DFT results

Compound, Space group, Theory, Result
FeYTeO6, "P-31c, no. 163", r2SCAN+U, conventional cell volume (Z = 2) 224.3 Å³; volume per atom 12.46 Å³
ordered SnSe0.875Te0.125, "C2/m, no. 12", DFT-PBEsol, conventional cell volume (32 atoms) 857.1 Å³
Sn5PbS6, "C2/m, no. 12", DFT-PBEsol, conventional cell volume 575.3 Å³; number of formula units Z 2
Hf8Lu3La5O28, "Pm, no. 6", r2SCANh, conventional cell volume (Z = 1) 587.4 Å³
Pd2Mg4Ca, "P42/mnm, no. 136", DFT (r2SCAN), conventional cell volume 294.2 Å³; number of atoms in the cell 14; volume per atom 21.02 Å³
VIn2AsO8, "I-4, no. 82", AM05, conventional cell volume (24 atoms) 263.5 Å³; volume per atom 10.98 Å³
NiHf3N, "Cmcm, no. 63", DFT (r2SCAN), conventional cell volume (Z = 4) 309.4 Å³
ordered K0.4Na0.6I, "I4/mmm, no. 139", PET-MAD-S 1.6 (machine-learned potential), conventional cell volume (20 atoms) 755.2 Å³
NiS6Br2, "P-1, no. 2", r2SCAN+rVV10, conventional cell volume 203.4 Å³; number of formula units Z 1; volume per atom 22.60 Å³
CrMn2I7, "R-3m, no. 166", r2SCAN+rVV10, "conventional cell volume (hexagonal axes, Z = 6) 2169 Å³"
Ti2HfMg3N6, "C2/m, no. 12", DFT-PBEsol, conventional cell volume (Z = 2) 244.1 Å³
Ta2Si, "I4/mcm, no. 140", DFT (r2SCAN), conventional cell volume 192.1 Å³; number of atoms in the cell 12
ZnCu2SiO4, "P-3m1, no. 164", SevenNet-0 (machine-learned potential), conventional cell volume 87.30 Å³; number of formula units Z 1
MoCeSrN4, "P21/m, no. 11", DFT (r2SCAN), conventional cell volume (14 atoms) 239.0 Å³
TiGe8As7Te20, "P1, no. 1", r2SCAN+rVV10, conventional cell volume 991.4 Å³; number of formula units Z 1
rock-salt SrTe, Fm-3m, rVV10, conventional cell volume 304.0 Å³; number of atoms in the cell 8
Y2AlSi2, Immm, r2SCAN+SOC, conventional cell volume 203.6 Å³; number of formula units Z 2
UGe2, "Cmmm, no. 65", DFT (r2SCAN), conventional cell volume 254.8 Å³; number of atoms in the cell 12
HfTiCN, "I-4m2, no. 119", r2SCAN+SOC, conventional cell volume (16 atoms) 176.5 Å³
LiPd7, "Fm-3m, no. 225", PET-MAD-S 1.6 (machine-learned potential), conventional cell volume (32 atoms) 469.8 Å³
TiCu2F6, "P-31m, no. 162", r2SCAN+rVV10, conventional cell volume (9 atoms) 104.0 Å³; volume per atom 11.56 Å³
Ru, "R-3m, no. 166", MACE-MPA-0 (machine-learned potential), conventional cell volume (hexagonal axes) 125.4 Å³; number of atoms in the cell 9
NbCrMo2C2N2, P-3m1, DFT-PBEsol, conventional cell volume 156.1 Å³; number of atoms in the cell 16
Cu5Ti2I13, P1, r2SCAN+rVV10, conventional cell volume 630.6 Å³; number of atoms in the cell 20; volume per atom 31.53 Å³
ZnGeSe2, R-3m, PET-MAD-S 1.6 (machine-learned potential), "conventional cell volume (hexagonal axes, Z = 3) 246.4 Å³; volume per atom 20.53 Å³"
LiSi2N3, "Cmc21, no. 36", DFT (r2SCAN), conventional cell volume 232.6 Å³; number of atoms in the cell 24
Ni3IrTi3Si5, "R3m, no. 160", MACE-MPA-0 (machine-learned potential), conventional cell volume (hexagonal axes) 536.9 Å³; number of atoms in the cell 36
CrRbI3, "C2/m, no. 12", hybrid DFT (HSE06), conventional cell volume 817.3 Å³; number of formula units Z 4
Ba4GeO6, "R-3c, no. 167", DFT (r2SCAN), "conventional cell volume (hexagonal axes, 66 atoms) 1137 Å³"
AuCu, Pmmn, DFT-PBEsol, conventional cell volume (Z = 2) 57.24 Å³
α-NaH2N, Fddd, PBEsol+D3(BJ), conventional cell volume 640.7 Å³; number of formula units Z 16
PbZn, "P-6m2, no. 187", PBE+D3(BJ)+SOC, conventional cell volume (Z = 1) 48.23 Å³; volume per atom 24.12 Å³